Simulation summary

With HSEsol, we obtain for CrB-type scandium monosilicide (under 2.5 GPa pressure) a softest optical mode frequency at q = 0 (negative if unstable) of 201.3 cm^-1.

Calculations on Ti2CuAl3 [R-3m] (+0.75% biaxial strain in the (11-20) plane) with PBEsol yield a softest optical mode frequency at q = 0 (negative if unstable) of 111.5 cm^-1.

Calculations on AlSiCN [P3m1] with r2SCAN yield a softest optical mode frequency at q = 0 (negative if unstable) of 258.3 cm^-1, a κ_l,avg (300 K) of 303.8 W/mK, a lattice thermal conductivity κ_⊥ (normal to c) at 300 K of 336.9 W/mK, a c-axis lattice thermal conductivity at 300 K of 237.5 W/mK and a Tr(κ_L)/3 at 300 K with zero isotopic mass variance of 313.5 W/mK.

Calculations on rutile tin dioxide [P4₂/mnm] (applied [001]–[110] shear of +1.2%) with rigid-ion Morse (force field) yield a softest optical mode frequency at q = 0 (negative if unstable) of 171.6 cm^-1.